DFT results

- Bi3DyO6 (R-3): DFT-r2SCAN formation energy -1.87 eV per atom
- Mo4Nb3W4, (100) thin film, ~14 Å thick, indexed on the ordered crystal's axes: DFT-PBEsol density of states within about 0.2 eV of the Fermi level 0.607 states/eV per atom
- Ge2La2Te (R-3m): r²SCAN+rVV10 bulk modulus 63 GPa
- 1T-VSe2 (P-3m1): r²SCAN+rVV10 barrier to sliding 2.56 meV/Å², barrier to sliding, at the harder gap if there are two 2.56 meV/Å²